Calculated properties

We ran rev-vdW-DF2 on Bi₂TeSe₃Cl₈ (P1, No. 1) and found that its cell volume V (14 atoms) is 426.3 Å³ and its volume per atom is 30.45 Å³.
When Ag₂In₂GeSe₆ (Cc, No. 9) is calculated with SCAN, the cell volume V (Z = 4) is 1170 Å³.
We ran HISS on YB (Cmcm, No. 63) and found that its cell volume V is 147.0 Å³ and its number of atoms in the cell is 8.
We ran r²SCAN+rVV10 on La₄Pt₂Cu₃Ag₃ (Fmm2, No. 42) and found that its cell volume V is 1075 Å³, its number of atoms in the cell is 48 and its volume per atom is 22.39 Å³.
We ran revTPSS on Nb₃W (Pm3̄n, No. 223) and found that its cell volume V (8 atoms) is 140.9 Å³.
When HgTi3N2 (P63/mmc) is calculated with DFT-PBEsol, the cell volume V (12 atoms) is 148.1 Å³.
When FrFeF₆ (R3̄m, No. 166) is calculated with DFT-r2SCAN (remark: doubtful: two programs disagree under PBEsol), the cell volume V (hexagonal axes) is 433.3 Å³ and the number of atoms in the cell is 24.
We ran DFT-PBEsol on NbAl₃B₈ (P6/mmm, No. 191) and found that its cell volume V (Z = 1) is 102.7 Å³.
We ran DFT-r2SCAN on Yb₂Ru₂O₇ pyrochlore and found that its cell volume V (88 atoms) is 1025 Å³.
When Mg4VPt15 (P4/mmm) is calculated with DFT-r2SCAN, the cell volume V (20 atoms) is 300.8 Å³ and the volume per atom is 15.04 Å³.
We ran DFT-HSE06 on wurtz-stannite Li₂CdSnS₄ and found that its cell volume V is 365.6 Å³, its number of formula units Z is 2 and its volume per atom is 22.85 Å³.
When WSnS4 (P-6m2) is calculated with rev-vdW-DF2, the cell volume V is 121.8 Å³ and the number of formula units Z is 1.
When TiRu₂Ni₃Al₄ (P4mm, No. 99) is calculated with DFT-PBEsol, the cell volume V (Z = 1) is 126.5 Å³.
When LiAgAl₂S₄ (I4̄, No. 82) is calculated with r²SCAN+rVV10, the cell volume V (Z = 2) is 324.3 Å³.
When CaTiSe₂ (C2/m, No. 12) is calculated with DFT-r2SCAN, the cell volume V is 3399 Å³ and the number of atoms in the cell is 152.
We ran MACE-MPA-0 (machine-learned potential) on Ni₂Pt₃PdSi₃ (Amm2, No. 38) and found that its cell volume V (18 atoms) is 248.6 Å³.